Simulation summary

With PET-OMAD-S (machine-learned potential), we obtain for BaMgPb (space group P4/nmm, tetragonal) a cell volume V of 198.8 Å³ and a number of atoms in the cell of 6. With r2SCAN meta-GGA, we obtain for TaZnGaAl (space group I-4m2, tetragonal) a conventional cell volume of 123.1 Å³ and a number of formula units Z of 2. With r2SCAN meta-GGA, we obtain for Li4La3Cu (space group P4/mmm) a unit cell volume of 195.4 Å³, a number of formula units Z of 1 and a volume per atom of 24.42 Å³. Calculations on MgAl (space group R-3m, rhombohedral) with PET-OMat-S (machine-learned potential) yield a cell volume V (hexagonal axes, 6 atoms) of 116.6 Å³. Calculations on cubic KCdF3 (space group Pm-3m) with r2SCAN meta-GGA yield a unit cell volume of 84.35 Å³ and a number of formula units Z of 1. With r2SCAN+D3(BJ), we obtain for CaY2SnO6 (space group R3, rhombohedral) a volume of the unit cell (hexagonal axes) of 412.5 Å³, a number of atoms in the cell of 30 and a volume per atom of 13.75 Å³. Calculations on LiY2PO6 (space group P2_1/c, monoclinic) with r2SCAN meta-GGA yield a cell volume (Z = 2) of 199.0 Å³. With DFT (PBEsol), we obtain for TiTaRu2 (space group P4/mmm, tetragonal) a unit cell volume of 59.06 Å³ and a number of atoms in the cell of 4. Calculations on Pd2In3 (space group C2/m, monoclinic) with r2SCAN meta-GGA yield a cell volume (10 atoms) of 200.4 Å³. Calculations on KYVCl6 (space group P-31c) with r2SCAN+U+rVV10 yield a unit cell volume (18 atoms) of 511.4 Å³. With DFT (PBEsol), we obtain for ordered FrAg2CuTe0.5S1.5 (space group Cm, monoclinic) a conventional cell volume (24 atoms) of 751.4 Å³ and a volume per atom of 31.31 Å³. Calculations on Ba4SiGeO8 (space group Pmn2_1, orthorhombic) with rigid-ion Morse (force field) yield a volume of the conventional unit cell of 476.5 Å³ and a number of formula units Z of 2. Calculations on InBPBi (space group Pmm2) with MACE-MPA-0 (machine-learned potential) (remark: doubtful: it relaxed to a cell whose proportions differ from the given one's by over 8%) yield a cell volume of 93.71 Å³ and a number of formula units Z of 1. With HSE06 hybrid DFT, we obtain for Cu2ZrSTe2 (space group C2/m, monoclinic) a unit cell volume of 570.3 Å³, a number of atoms in the cell of 24 and a volume per atom of 23.76 Å³. With DFT-LDA, we obtain for ordered Ge0.25Si0.75O2 (space group C2, monoclinic) a volume of the unit cell (24 atoms) of 310.6 Å³. Calculations on CoTi2Te4 (space group C2/m, monoclinic) with PET-OMat-S (machine-learned potential) yield a unit cell volume (Z = 2) of 319.9 Å³ and a volume per atom of 22.85 Å³. Calculations on Ti3NbRu3Co (space group Amm2, orthorhombic) with r2SCAN meta-GGA yield a conventional cell volume (16 atoms) of 233.2 Å³ and a volume per atom of 14.58 Å³. Calculations on tetragonal perovskite PbVO3 with r2SCAN+U yield a volume of the unit cell (5 atoms) of 68.50 Å³. Calculations on Nb2MoRu9 (space group P-3m1, trigonal) with PET-MAD-S 1.6 (machine-learned potential) yield a conventional cell volume (12 atoms) of 172.5 Å³. With rev-vdW-DF2, we obtain for post-perovskite CaIrO3 a volume of the unit cell of 226.6 Å³ and a number of atoms in the cell of 20. Calculations on NbVC2 (space group R-3m, rhombohedral) with MACE-MPA-0 (machine-learned potential) yield a volume of the unit cell (hexagonal axes, 12 atoms) of 123.1 Å³ and a volume per atom of 10.26 Å³. Calculations on Pd3Te2Se2 (space group Cm) with HISS yield a cell volume V of 296.5 Å³ and a number of atoms in the cell of 14. With r2SCAN meta-GGA, we obtain for Cs2Cu4ClF11 (space group C2, monoclinic) a cell volume V (Z = 2) of 562.0 Å³. Calculations on CrB-type ZrSi with DFT (PBEsol) yield a volume of the unit cell (8 atoms) of 137.9 Å³.